DFT results

BaCdSiO4 (Ama2) / r2SCAN meta-GGA / minimum principal piezoelectric strain coefficient for a field along the polar axis: -0.4 pC/N / maximum thickness-shear mode (TSM) coupling k²: 21.1 % / maximum e31,f: 1.23 C/m2 / (e31,f²/ε)_max: 12.3 GPa